Q: What does SevenNet-0+D3(BJ) (machine-learned potential) give for CdHg3Se4 (space group Cm)?
A: The unit cell volume (16 atoms) is 471.1 Å³ and the volume per atom is 29.45 Å³.

Task: estimate the r2SCAN meta-GGA result for Nb3CrC3 (space group R3m).
Answer: unit cell volume (hexagonal axes, 21 atoms) 242.7 Å³

Task: estimate the DFT (PBEsol) result for rhombohedral Ga4Al3NSb6 (space group R3m, #160).
Answer: unit cell volume (hexagonal axes) 1100 Å³ and number of atoms in the cell 42

Q: What does r2SCAN+rVV10 give for triclinic Cu4AuPO4 (space group P1, #1)?
A: The unit cell volume is 931.2 Å³, the number of formula units Z is 8 and the volume per atom is 11.64 Å³.

Task: estimate the r2SCAN meta-GGA result for LiIn (space group Pm-3m).
Answer: unit cell volume (Z = 1) 37.85 Å³

Task: estimate the r2SCAN meta-GGA result for orthorhombic Sc3Co (space group Pnma, #62).
Answer: unit cell volume 322.2 Å³ and number of atoms in the cell 16

Task: estimate the r2SCAN meta-GGA result for orthorhombic Y2HfIr2In3 (space group Amm2, #38).
Answer: unit cell volume (Z = 2) 349.8 Å³

Q: What does B3PW91 give for CaSnS2 (space group P4/mmm)?
A: The unit cell volume (4 atoms) is 96.33 Å³.

Task: estimate the B3LYP result for monoclinic Rb5Li6B11O22 (space group C2, #5).
Answer: unit cell volume (88 atoms) 1124 Å³ and volume per atom 12.77 Å³

Q: What does r2SCAN+rVV10 give for orthorhombic CaInBi (space group Pnma, #62)?
A: The unit cell volume is 369.5 Å³ and the number of formula units Z is 4.

Task: estimate the HSE06 hybrid DFT result for rhombohedral K4HgP2 (space group R-3m, #166).
Answer: unit cell volume (hexagonal axes, 21 atoms) 759.4 Å³ and volume per atom 36.16 Å³

Task: estimate the DFT (PBEsol) result for ScInN2 (space group P3m1).
Answer: unit cell volume 59.12 Å³, number of formula units Z 1 and volume per atom 14.78 Å³

Task: estimate the MS1 result for tetragonal Ba2CrNbS4O2 (space group I4/mmm, #139) (remark: not the ground state).
Answer: unit cell volume 392.7 Å³ and number of atoms in the cell 20

Q: What does r2SCAN meta-GGA give for In6AsSb5 (space group Pmm2)?
A: The unit cell volume is 408.9 Å³ and the number of formula units Z is 1.

Task: estimate the r2SCAN+D3 result for Mg(OH)2·H2O (space group P21).
Answer: unit cell volume (Z = 2) 120.8 Å³

Q: What does DFT (PBE) give for fcc Ti?
A: The unit cell volume (4 atoms) is 69.57 Å³ and the volume per atom is 17.39 Å³.

Q: What does r2SCAN meta-GGA give for monoclinic Y2CuHfO6 (space group P2_1/c, #14)?
A: The unit cell volume (80 atoms) is 970.4 Å³.

Task: estimate the PET-OMat-S (machine-learned potential) result for cubic TaMnCoAl (space group F-43m, #216).
Answer: unit cell volume (Z = 4) 209.2 Å³ and volume per atom 13.07 Å³

Task: estimate the AM05 result for orthorhombic Sr4MoWO8 (space group Cmmm, #65) (remark: doubtful).
Answer: unit cell volume 392.2 Å³ and number of formula units Z 2

Q: What does DFT (PBE) give for orthorhombic Ba2TiSnO6 (space group Pmm2, #25)?
A: The unit cell volume is 139.4 Å³, the number of atoms in the cell is 10 and the volume per atom is 13.94 Å³.

Q: What does rev-vdW-DF2 give for rhombohedral SnO2 (space group R-3m, #166)?
A: The unit cell volume (hexagonal axes, Z = 9) is 360.6 Å³.

Q: What does PET-OMAD-S (machine-learned potential) give for trigonal CdZn3S4 (space group P3m1, #156)?
A: The unit cell volume is 164.2 Å³ and the number of atoms in the cell is 8.

Task: estimate the SOGGA result for CaSn2 (space group P-3m1).
Answer: unit cell volume (3 atoms) 87.04 Å³

Q: What does r2SCAN meta-GGA give for Na2ZnO2 (space group I4/mmm)?
A: The unit cell volume is 140.9 Å³, the number of formula units Z is 2 and the volume per atom is 14.09 Å³.